{"formula": "tetragonal Pd6Sc3YMg2", "sg": "I4mm", "xc": "PBEsol", "conventional cell volume [Å³]": 418.3, "number of formula units Z": 2, "volume per atom [Å³]": 17.43}
{"formula": "trigonal Sn2CuPd", "sg": "P-3m1", "xc": "SevenNet-0 (machine-learned potential)", "conventional cell volume [Å³]": 240.3, "number of formula units Z": 3}
{"formula": "rhombohedral Al2PAs", "sg": "R3m", "xc": "PBEsol", "conventional cell volume (hexagonal axes) [Å³]": 259.5, "number of formula units Z": 3}
{"formula": "L10 RhV", "xc": "SCAN", "conventional cell volume (Z = 1) [Å³]": 26.49, "volume per atom [Å³]": 13.25}
{"formula": "trigonal Al8N5P3", "sg": "P3m1", "xc": "r²SCAN+D3(BJ)", "conventional cell volume (16 atoms) [Å³]": 265.4}
{"formula": "TaPtTe4", "sg": "P2/m", "xc": "rev-vdW-DF2", "conventional cell volume [Å³]": 170.5, "number of atoms in the cell": 6}
{"formula": "IrRh5Al8", "sg": "P2/m", "xc": "r2SCAN", "conventional cell volume (14 atoms) [Å³]": 204.8, "volume per atom [Å³]": 14.63}
{"formula": "orthorhombic NbRbSe3", "sg": "Cmc21", "xc": "SevenNet-l3i5 (machine-learned potential)", "conventional cell volume [Å³]": 606.2, "number of formula units Z": 4, "volume per atom [Å³]": 30.31}
{"formula": "rock salt SrTe", "sg": "Fm-3m", "xc": "LAK", "conventional cell volume (Z = 4) [Å³]": 312.0}
{"formula": "trigonal CoF4", "sg": "P3", "xc": "r²SCAN+U", "conventional cell volume [Å³]": 321.8, "number of formula units Z": 4}
{"formula": "monoclinic AuPt4", "sg": "C2/m", "xc": "PET-OMat-S (machine-learned potential)", "conventional cell volume [Å³]": 160.0, "number of atoms in the cell": 10, "volume per atom [Å³]": 16.00}
{"formula": "tetragonal Sn2CdMgF12", "sg": "I4/mmm", "xc": "GAM", "conventional cell volume [Å³]": 592.8, "number of formula units Z": 2}
{"formula": "M'-type TaYO4", "xc": "r2SCAN", "conventional cell volume [Å³]": 147.5, "number of atoms in the cell": 12}
{"formula": "FeOF", "sg": "Pna21", "xc": "r²SCAN+rVV10", "conventional cell volume [Å³]": 125.8, "number of atoms in the cell": 12, "volume per atom [Å³]": 10.48}
{"formula": "rhombohedral TiNbCN", "sg": "R3m", "xc": "PET-OMat-S (machine-learned potential)", "conventional cell volume (hexagonal axes, 12 atoms) [Å³]": 127.3}
{"formula": "orthorhombic PtMg2O4", "sg": "Cmmm", "xc": "r2SCAN", "conventional cell volume [Å³]": 154.7, "number of formula units Z": 2}
{"formula": "wurtzite-derived MgGeN2", "xc": "LDA", "conventional cell volume [Å³]": 184.1, "number of formula units Z": 4}
{"formula": "orthorhombic PdSi", "xc": "PBEsol", "conventional cell volume [Å³]": 116.2, "number of atoms in the cell": 8}
{"formula": "BaPtAu4", "sg": "Cmmm", "xc": "SevenNet-0 (machine-learned potential)", "conventional cell volume [Å³]": 269.6, "number of formula units Z": 2}
{"formula": "monoclinic Ga2S3", "sg": "Cc", "xc": "r2SCAN", "conventional cell volume [Å³]": 440.4, "number of formula units Z": 4, "volume per atom [Å³]": 22.02}
{"formula": "tetragonal AlTi5Rh2Cu4", "sg": "I4mm", "xc": "r2SCAN", "conventional cell volume [Å³]": 342.1, "number of atoms in the cell": 24, "volume per atom [Å³]": 14.25}
{"formula": "Sr2Ni2SiGe5", "sg": "Amm2", "xc": "HSE12s", "conventional cell volume [Å³]": 369.9, "number of formula units Z": 2, "volume per atom [Å³]": 18.50}
{"formula": "CaAg2In", "sg": "Fm-3m", "xc": "HSE06", "conventional cell volume (Z = 4) [Å³]": 352.7, "volume per atom [Å³]": 22.05}
{"formula": "rhombohedral Al3PtTi2", "sg": "R-3m", "xc": "HSEsol+SOC", "conventional cell volume (hexagonal axes) [Å³]": 273.4, "number of atoms in the cell": 18}